Pt2S3Te (space group P3m1), (0001) in-plane biaxial strain of +1.5%
functional: optB88-vdW
volume: 20.6 Å³/atom

NpFeCd2O6 (space group P-1)
functional: r2SCAN+U
volume: 12.9 Å³/atom

RhIr2Pt (space group P4mm)
functional: r2SCAN meta-GGA
volume: 14.4 Å³/atom

BiTeAt (space group P3m1)
functional: r2SCAN+rVV10
volume: 39.4 Å³/atom

IrNi2Sr (space group Pmmn)
functional: r2SCAN meta-GGA
volume: 19.5 Å³/atom

SnIn3Te4 (space group I4/mmm)
functional: r2SCAN+rVV10
volume: 30.2 Å³/atom

Ni2Pd3 (space group P-3m1)
functional: r2SCAN meta-GGA
volume: 13.6 Å³/atom

Sc2MgNi3 (space group P4/mmm)
functional: r2SCAN meta-GGA
volume: 15.0 Å³/atom

PdRh3Fe2 (space group P4/mmm)
functional: r2SCAN meta-GGA
volume: 13.9 Å³/atom

Cu2AsO4 (space group P-1)
functional: r2SCAN meta-GGA
volume: 12.6 Å³/atom

NiV (space group Amm2)
functional: r2SCAN+rVV10
volume: 11.6 Å³/atom

MgCaBaTe3 (space group Cmcm)
functional: r2SCAN meta-GGA
volume: 35.0 Å³/atom